Simulation summary

According to r2SCAN meta-GGA, Pd4SbTe (space group Cmc2_1) has a CIE 1976 lightness of 80, an a* of 3, a CIE b* of 7 and a chroma (C*_ab) of 8.

At the r2SCAN meta-GGA level, Sr2AgGa2 intermetallic (space group C2/m) shows a CIE 1976 lightness of 79, an a* of -4, a CIE b* of 6 and a chroma (C*_ab) of 7.

According to r2SCAN meta-GGA, YNiAl4 intermetallic (space group Cmcm) has a CIE 1976 lightness of 80, an a* of 0.00, a CIE b* of -1 and a chroma (C*_ab) of 1.

At the r2SCAN meta-GGA level, SrMg11Ag intermetallic (space group C2/m) shows a CIE 1976 lightness of 92, an a* of 0.00, a CIE b* of 0.00 and a chroma (C*_ab) of 0.00.

According to r2SCAN meta-GGA, lanthanum palladium nitride (La4PdN) (space group C2/c) has a CIE 1976 lightness of 78, an a* of -2, a CIE b* of 12 and a chroma (C*_ab) of 12.

According to r²SCAN+rVV10, Au2SbTe2 (space group P-3m1) has a CIE 1976 lightness of 87, an a* of -1, a CIE b* of 6 and a chroma (C*_ab) of 6.

According to r2SCAN meta-GGA, TaRe3Be8 intermetallic (space group P3m1) has a CIE 1976 lightness of 77, an a* of 2, a CIE b* of 0.00 and a chroma (C*_ab) of 2.

According to r²SCAN+rVV10, Sn4Bi intermetallic (space group P2_1/c) has a CIE 1976 lightness of 93, an a* of 1, a CIE b* of 2 and a chroma (C*_ab) of 2.

At the r2SCAN meta-GGA level, MnCoGa2 (space group P4/mmm) shows a CIE 1976 lightness of 73, an a* of 1, a CIE b* of 0.00 and a chroma (C*_ab) of 1.

At the r2SCAN meta-GGA level, Ca2ZnIn (space group Fm-3m) shows a CIE 1976 lightness of 78, an a* of 3, a CIE b* of -7 and a chroma (C*_ab) of 8.

According to r2SCAN meta-GGA, La2AgGa4Al3 intermetallic (space group P-4m2) has a CIE 1976 lightness of 83, an a* of 0.00, a CIE b* of 1 and a chroma (C*_ab) of 1.

According to r2SCAN meta-GGA, platinum tin germanide (Pt2SnGe2) (space group C2/m) has a CIE 1976 lightness of 78, an a* of -1, a CIE b* of 1 and a chroma (C*_ab) of 2.

According to r2SCAN meta-GGA, Y3Ir2Zn intermetallic (space group P4/mmm) has a CIE 1976 lightness of 74, an a* of 4, a CIE b* of 12 and a chroma (C*_ab) of 12.

At the r2SCAN meta-GGA level, MgZrCdTl intermetallic (space group Pmmm) shows a CIE 1976 lightness of 77, an a* of 1, a CIE b* of 0.00 and a chroma (C*_ab) of 1.

According to r2SCAN meta-GGA, gamma-gallium (space group Cmcm) has a CIE 1976 lightness of 94, an a* of 0.00, a CIE b* of 0.00 and a chroma (C*_ab) of 0.00.

According to r2SCAN meta-GGA, Rh4Pt3Sn intermetallic (space group C2/m) has a CIE 1976 lightness of 87, an a* of 0.00, a CIE b* of 5 and a chroma (C*_ab) of 5.

At the r2SCAN meta-GGA level, PrRuSn intermetallic (space group Pnma) shows a CIE 1976 lightness of 74, an a* of -1, a CIE b* of -2 and a chroma (C*_ab) of 2.

At the r2SCAN meta-GGA level, Y3Mg3Rh2Ag (space group P-62m) shows a CIE 1976 lightness of 82, an a* of 0.00, a CIE b* of 0.00 and a chroma (C*_ab) of 0.00.

According to r2SCAN meta-GGA, silver(I) telluride (Ag2Te) (space group Pmmn) has a CIE 1976 lightness of 68, an a* of 1, a CIE b* of 0.00 and a chroma (C*_ab) of 1.

According to r2SCAN meta-GGA, CaScSi2 (space group Amm2) has a CIE 1976 lightness of 70, an a* of -4, a CIE b* of 0.00 and a chroma (C*_ab) of 4.

At the r2SCAN meta-GGA level, Mg3NiCu2 intermetallic (space group Cmmm) shows a CIE 1976 lightness of 87, an a* of -3, a CIE b* of -3 and a chroma (C*_ab) of 4.

At the r2SCAN meta-GGA level, Pt9In2Sn intermetallic (space group P4/mmm) shows a CIE 1976 lightness of 85, an a* of -5, a CIE b* of 5 and a chroma (C*_ab) of 7.

According to r2SCAN meta-GGA, YMgZnAl intermetallic (space group F-43m) has a CIE 1976 lightness of 78, an a* of -5, a CIE b* of -11 and a chroma (C*_ab) of 12.

According to r2SCAN meta-GGA, Rh5Zn4Al intermetallic (space group P4/mmm) has a CIE 1976 lightness of 75, an a* of 0.00, a CIE b* of -1 and a chroma (C*_ab) of 1.